Simulation summary

HSE06 + spin-orbit coupling gives hole transport in monoclinic GeO6Ta2 in Cc a highest power factor over relaxation time (300 K) of 8.3 ×10¹⁰ W/(m K² s), a highest power factor over relaxation time (600 K) of 14 ×10¹⁰ W/(m K² s) and a highest power factor over relaxation time (900 K) of 17 ×10¹⁰ W/(m K² s).

r2SCAN meta-GGA predicts that tetragonal Co4Zn in I4/m (at a pressure of 8 GPa) has a volume of 11 Å³/atom.

r2SCAN meta-GGA predicts that monoclinic Co2N5TaZr2 in C2/m has a theoretical least direct gap of 0.69 eV.

r2SCAN meta-GGA gives rhombohedral AgO6RuSr2 in R3 a bulk modulus of 102 GPa.

WC gives rhombohedral Al5As3Bi2 in R3m (remark: doubtful: it includes the strain energy of another functional's geometry) a formation energy of -0.2 eV/atom.

DFT (PBEsol) gives rhombohedral Ba3NiO4 in R-3c (uniaxial [11-20] strain of -2.4%) a lowest optical phonon at the zone centre (negative if imaginary) of 56.53 cm⁻¹.

TASK gives orthorhombic AuCsMgS2 in Cmme a theoretical band gap of 3.5 eV.

r²SCAN + spin-orbit coupling gives negative charge carriers (e⁻) in trigonal AsGeTe3 in P-31m (remark: The undoped crystal's own electrons and holes change the coefficient by 10 μV/K or more up to 10¹⁸ per cm³ at 600 K and up to 10¹⁹ at 900 K, and the second set's often at heavier doping and lower temperature too. Those values hang on the gap, and on giving electrons and holes the same relaxation time. r2SCAN usually makes a gap too narrow. HSE06 gives these bands a gap of 0.53 eV) a Seebeck coefficient at 900 K (doping 1e+18 per cm³) of -109 μV/K, a Seebeck coefficient at 900 K (doping 1e+19 per cm³) of -212 μV/K, a Seebeck coefficient at 900 K (doping 1e+20 per cm³) of -194 μV/K and a Seebeck coefficient at 900 K (doping 1e+21 per cm³) of -93 μV/K.

r²SCAN+rVV10 predicts that the Fe(100)/1L-MoSSe (Se side down) junction has a unrelaxed work of separation of 1.108 J/m², a spacing of 2.444 Å, a work function of the contact of 3.842 eV and a change of vacuum level on adding the sheet of 1.143 eV.

r²SCAN+rVV10 predicts that rhombohedral AsSi3Te4Y8 in R-3m has a colour CIELAB (L*) of 66, a colour CIELAB (a*) of 2, a colour CIELAB (b*) of 4 and a colour CIELAB (C*) of 4.

r2SCAN meta-GGA predicts that monoclinic Mn8NbZr3 in Cm has an elastic constant (C46) of -5.2 GPa.

r²SCAN+rVV10 gives TiSi2(111) (Fddd) grown on Ni2Si(001), lattice match 3 a work of separation of 3.44 J/m², a shortest distance across of 2.17 Å and a contact potential of 0.00914 eV.

r2SCAN meta-GGA predicts that Mg6CrVO8 in P4/mmm has a formation energy of -2.7 eV/atom.

r²SCAN+U predicts that MgCrO3 in P-1 has a nearest neighbours (Cr–O) of 1.81 Å and a nearest neighbours (Mg–O) of 2.02 Å.

r²SCAN's bands fitted to HSE06's (with spin-orbit coupling) gives defect chalcopyrite CdGa2Se4 in I-4 a band gap of the bands used, in HSE06 with spin-orbit coupling of 2.29 eV.

r²SCAN+U gives trigonal Mg2O3V in P-3m1 an electron effective mass of 0.40 m_e.

WC gives orthorhombic MgMn3STe3 in Amm2 (remark: not the ground state) a largest spin moment on one atom of 4.286 μB.

r²SCAN+rVV10 gives the (100) surface of orthorhombic Ag2FeSe4Sn in Pmn21 (a half-occupied layer of Ag2Se2 termination above FeSnSe2) a surface energy of 0.4 J/m2.

r2SCAN meta-GGA gives hexagonal AsAuCa in P63/mmc a percent change of axes for 1 percent of volume (a) of 0.19 and a percent change of axes for 1 percent of volume (c) of 0.62.

r²SCAN+rVV10 predicts that K3Pm2DyTe6 in C2/m (remark: 4f levels left out) has an energy above hull of 1 meV/atom, a density of 5.15 g/cm³ and a formation energy with spin-orbit coupling of -1.653 eV/atom.

r²SCAN+rVV10 predicts that orthorhombic AsSeSi in Pnna (T = 300 K) has a median speed (heat carriers along the worst direction) of 1.3 km/s and a median lifetime (heat carriers along the worst direction) of 55 ps.

r2SCAN meta-GGA gives Hf3Ni4Bi2Sb2 in I-42m (at 300 K) a cubic forces at classical thermal displacements percent of harmonic of 13, a four phonon percent of heat carrying phonons scattering of 3 and a tunnelling percent of conductivity of 2.

r²SCAN + spin-orbit coupling predicts that cubic B6Fe21Ti2 in Fm-3m has an orbital moments (spins along a, Ti) of -0.020 μB.

r2SCAN meta-GGA gives wurtzite BeSe (T = 300 K) a lattice thermal conductivity (a) of 82 W/(m K), a lattice thermal conductivity (b) of 82 W/(m K) and a lattice thermal conductivity (c) of 80 W/(m K).